When ordered Zr₀.₅Ti₀.₅Si (Pmmn) is calculated with GGA-PBE, the conventional cell volume is 133.8 Å³ and the number of atoms in the cell is 8. We ran GGA-PBEsol on Ru₂AgCu₄ (R3m) and found that its cell volume (hexagonal axes) is 269.8 Å³, its number of formula units Z is 3 and its volume per atom is 12.85 Å³. We ran PBE+D3(BJ) on Ba2AuGaF8 (P4mm) and found that its unit-cell volume (12 atoms) is 197.4 Å³. When CdTiCl₆ (R3̄) is calculated with r²SCAN, the unit cell volume (hexagonal axes) is 567.1 Å³, the number of atoms in the cell is 24 and the volume per atom is 23.63 Å³. When 1T-WSe₂ (P3̄m1) is calculated with r2SCAN+rVV10, the cell volume (3 atoms) is 62.52 Å³. When GaAlBN3 (P3m1) is calculated with GGA-PBE, the cell volume is 56.81 Å³, the number of formula units Z is 1 and the volume per atom is 9.469 Å³. When HgAsP (R3m) is calculated with r²SCAN, the unit-cell volume (hexagonal axes, 9 atoms) is 234.8 Å³ and the volume per atom is 26.08 Å³. We ran HSE on NaS (Immm) and found that its volume of the unit cell (8 atoms) is 189.2 Å³. When Nb₂VSi₆ (C222) is calculated with PET-OMat-S (machine-learned potential), the unit cell volume is 255.4 Å³ and the number of atoms in the cell is 18. We ran GGA-PBEsol on In3Sc2Au2Zn (P-4m2) and found that its unit cell volume (Z = 1) is 154.8 Å³. When Nb₂S (C2/m) is calculated with r²SCAN, the cell volume is 423.8 Å³ and the number of atoms in the cell is 24. We ran DFT-LDA on Al2Te3Se2 (Cm) and found that its volume of the conventional unit cell (14 atoms) is 376.4 Å³ and its volume per atom is 26.89 Å³. We ran r²SCAN on TaHf₇N₄ (P3m1) and found that its unit cell volume (Z = 1) is 182.0 Å³. We ran r2SCAN+rVV10 on MgP4 (C2/c) and found that its volume of the conventional unit cell is 777.6 Å³ and its number of formula units Z is 8. When HfSn2Se6 (C2/m) is calculated with r2SCAN+rVV10, the unit cell volume is 472.3 Å³ and the number of formula units Z is 2. We ran r²SCAN on WO₃ (I4̄2d) and found that its cell volume is 538.9 Å³ and its number of atoms in the cell is 32.